Computed values

With MACE-MPA-0 (machine-learned potential), we obtain for BaSrHfNbO6 in P42/mmc a unit cell volume (Z = 2) of 285.8 Å³.
With DFT-r2SCAN, we obtain for CuSbTe in No. 15 (remark: doubtful: two programs disagree under PBEsol) a volume of the conventional unit cell of 615.0 Å³, a number of atoms in the cell of 24 and a volume per atom of 25.62 Å³.
With DFT-r2SCAN, we obtain for Ti2CoPt2CuAl2 in No. 115 (remark: not the ground state) a unit-cell volume of 113.1 Å³ and a number of atoms in the cell of 8.
Calculations on LuPtP in P-6m2 with DFT-PBEsol yield a volume of the conventional unit cell (3 atoms) of 53.33 Å³.
Calculations on MgF2 in P-3m1 with DFT-HSE06 yield a unit-cell volume of 42.39 Å³ and a number of formula units Z of 1.
With AM05, we obtain for PtAgCuAl in Pmmm a unit-cell volume (4 atoms) of 56.54 Å³.
With MACE-MPA-0 (machine-learned potential), we obtain for Pb2ZrHfO6 in No. 107 a conventional cell volume of 297.5 Å³, a number of formula units Z of 2 and a volume per atom of 14.88 Å³.
With TM, we obtain for KCaClBr2 in No. 63 a cell volume (Z = 4) of 594.1 Å³.
Calculations on TiVO4 in No. 65 with DFT-r2SCAN yield a unit cell volume (Z = 2) of 121.2 Å³.
With MACE-MPA-0 (machine-learned potential), we obtain for Al5As4Sb in No. 119 a unit cell volume of 489.4 Å³ and a number of formula units Z of 2.
Calculations on SrZn5 in No. 191 with DFT (LDA) yield a volume of the conventional unit cell of 101.5 Å³ and a number of formula units Z of 1.
With DFT (LDA), we obtain for cubic Mg2Sn a volume of the unit cell (Z = 4) of 294.4 Å³.